{"compound": "CaNa2O4U", "space_group": "P2/m, No. 10", "method": "r²SCAN+U", "effective mass mn* for electrons 4° away from the c axis [m_e]": 2.5, "electron effective mass along the b axis [m_e]": 5.2, "effective mass of conduction electrons along a direction inclined 4° to the reciprocal lattice vector a* [m_e]": 17}
{"compound": "K2AgCl2F2", "space_group": "Cmce", "method": "r2SCAN meta-GGA", "electron effective mass along the b axis [m_e]": 1.2, "me* along c [m_e]": 1.2}
{"compound": "Ba2SiTe4", "space_group": "P21/m", "method": "r²SCAN+rVV10", "electron effective mass along the b axis [m_e]": 0.46, "me* along c [m_e]": 0.60, "electron effective mass perpendicular to the bc plane [m_e]": 5.1}
{"compound": "Ba5V5O14", "space_group": "C2", "method": "r²SCAN+U", "electron mass parallel to the a-axis [m_e]": 4.2, "electron effective mass along the b axis [m_e]": 16}
{"compound": "ClGaI2", "space_group": "P-1, No. 2", "method": "r²SCAN+rVV10", "electron effective mass along a direction 6° from [011] [m_e]": 0.62, "electron effective mass along a direction 18° from [01−1] [m_e]": 1.6, "effective mass of conduction electrons along a direction inclined 18° to the reciprocal lattice vector a* [m_e]": 2.9}
{"compound": "MgMnO6Si2", "space_group": "Pbca, No. 61", "method": "r²SCAN+U", "electron mass parallel to the a-axis [m_e]": 0.45, "me* along c [m_e]": 0.48, "electron effective mass along the b axis [m_e]": 0.49}
{"compound": "breyite (CaO3Si)", "method": "r2SCAN meta-GGA", "effective electron mass along a direction 33° from [010] [m_e]": 0.48, "effective mass of conduction electrons along a direction inclined 33° to the reciprocal lattice vector a* [m_e]": 0.52, "electron effective mass at 8° from the normal to the ab plane [m_e]": 0.55}
{"compound": "Na3NpS8Y3", "space_group": "R-3m, No. 166", "method": "r2SCAN meta-GGA", "in-plane electron effective mass m*ab [m_e]": 2.9}
{"compound": "AgH2PSe2", "space_group": "C2/m, No. 12", "method": "r²SCAN+rVV10", "effective electron mass at 13° to the a direction [m_e]": 0.34, "electron effective mass along the b axis [m_e]": 0.59, "electron effective mass at 13° from the normal to the ab plane [m_e]": 0.88}
{"compound": "O7PuSTe", "space_group": "P2_1/c, No. 14", "method": "r²SCAN+rVV10", "electron effective mass along the b axis [m_e]": 42}
{"compound": "VO(OH)2", "space_group": "C2/c", "method": "r²SCAN+U+rVV10", "electron effective mass along the b axis [m_e]": 0.70, "effective mass mn* for electrons 7° away from the c axis [m_e]": 1.7, "effective mass of conduction electrons along a direction inclined 7° to the reciprocal lattice vector a* [m_e]": 4.4}
{"compound": "DyK2SbTe4", "space_group": "P2/m, No. 10", "method": "r²SCAN+rVV10", "electron effective mass along the b axis [m_e]": 0.15, "effective electron mass at 3° to the a direction [m_e]": 0.31, "electron effective mass at 3° from the normal to the ab plane [m_e]": 0.63}
{"compound": "C20H20N10NiO2S4", "space_group": "P-1, No. 2", "method": "r²SCAN+rVV10", "effective electron mass at 13° to the a direction [m_e]": 4.6, "electron effective mass along a direction 18° from [111] [m_e]": 10, "electron effective mass along a direction 15° from [01−1] [m_e]": 20}
{"compound": "K2NpO12W3", "space_group": "R-3m, No. 166", "method": "r2SCAN meta-GGA", "in-plane electron effective mass m*ab [m_e]": 1.6, "me* along c [m_e]": 1.1}
{"compound": "Br5ClK2Tc", "space_group": "I4mm, No. 107", "method": "r²SCAN+rVV10", "in-plane electron effective mass m*ab [m_e]": 2.2, "me* along c [m_e]": 1.2}
{"compound": "Gd3NbO4S3", "space_group": "Pna2_1, No. 33", "method": "r2SCAN meta-GGA", "electron effective mass along the b axis [m_e]": 16, "me* along c [m_e]": 17, "electron mass parallel to the a-axis [m_e]": 18}
{"compound": "FIO2", "space_group": "P2_12_12_1, No. 19", "method": "r²SCAN+rVV10", "me* along c [m_e]": 1.0, "electron effective mass along the b axis [m_e]": 1.1, "electron mass parallel to the a-axis [m_e]": 2.3}
{"compound": "BClDy4O7", "space_group": "P2_1/c, No. 14", "method": "r2SCAN meta-GGA", "electron effective mass along the b axis [m_e]": 2.1, "me* along c [m_e]": 10, "electron effective mass perpendicular to the bc plane [m_e]": 22}
{"compound": "CrSiTe3", "space_group": "R-3", "method": "r²SCAN+rVV10", "in-plane electron effective mass m*ab [m_e]": 0.38, "me* along c [m_e]": 0.82}
{"compound": "CsI4KMn", "space_group": "P2_1/m, No. 11", "method": "r²SCAN+U+rVV10", "electron effective mass along a direction 7° from [10−1] [m_e]": 13, "electron effective mass along the b axis [m_e]": 24, "effective mass of conduction electrons along a direction inclined 22° to the reciprocal lattice vector a* [m_e]": 27}
{"compound": "O4WZn2", "space_group": "C2/c, No. 15", "method": "r²SCAN+U", "effective mass mn* for electrons 4° away from the c axis [m_e]": 0.51, "electron effective mass along the b axis [m_e]": 1.6, "effective mass of conduction electrons along a direction inclined 4° to the reciprocal lattice vector a* [m_e]": 1.9}
{"compound": "schneiderhöhnite (As5Fe4O13)", "method": "r²SCAN+U", "electron effective mass along a direction 3° from [110] [m_e]": 31}
{"compound": "CsGdO2", "space_group": "R-3m, No. 166", "method": "r2SCAN meta-GGA", "in-plane electron effective mass m*ab [m_e]": 0.42, "me* along c [m_e]": 0.84}
{"compound": "Ga2TiO5", "space_group": "P21", "method": "r2SCAN meta-GGA", "electron effective mass along the b axis [m_e]": 2.1, "electron effective mass along a direction 12° from [101] [m_e]": 3.0, "electron effective mass along a direction 8° from [10−1] [m_e]": 4.1}
{"compound": "RbK2GdF6", "space_group": "C2/m", "method": "r2SCAN meta-GGA", "effective electron mass at 15° to the a direction [m_e]": 0.58, "electron effective mass along the b axis [m_e]": 0.59, "electron effective mass at 15° from the normal to the ab plane [m_e]": 0.63}
{"compound": "La2Nb3O8S2", "space_group": "Pnnm, No. 58", "method": "r2SCAN meta-GGA", "me* along c [m_e]": 0.61, "electron mass parallel to the a-axis [m_e]": 2.8, "electron effective mass along the b axis [m_e]": 7.5}
{"compound": "NbO6TeTl", "space_group": "Ima2, No. 46", "method": "r2SCAN meta-GGA", "electron effective mass along the b axis [m_e]": 0.76, "electron mass parallel to the a-axis [m_e]": 1.4, "me* along c [m_e]": 3.0}
{"compound": "AgF11NaZr2", "space_group": "P-1, No. 2", "method": "r2SCAN meta-GGA", "effective mass of conduction electrons along a direction inclined 17° to the reciprocal lattice vector a* [m_e]": 7.2, "effective electron mass along a direction 8° from [010] [m_e]": 25}
{"compound": "C15H18N4O3", "space_group": "P2_1, No. 4", "method": "r²SCAN+rVV10", "electron effective mass along the b axis [m_e]": 30, "[101]-direction electron mass [m_e]": 36}
{"compound": "CuF3Tl", "space_group": "I4/mcm, No. 140", "method": "r2SCAN meta-GGA", "in-plane electron effective mass m*ab [m_e]": 11, "me* along c [m_e]": 1.7}
{"compound": "AcMnO6Te", "space_group": "Cc, No. 9", "method": "r²SCAN+U", "electron mass parallel to the a-axis [m_e]": 3.1, "electron effective mass along the b axis [m_e]": 3.6}
{"compound": "AlAs2O7Rb", "space_group": "P-1, No. 2", "method": "r2SCAN meta-GGA", "me* at 41° from the (010) plane normal [m_e]": 0.47, "electron effective mass at 33° from the normal to the ab plane [m_e]": 0.49, "effective electron mass at 47° to the a direction [m_e]": 0.57}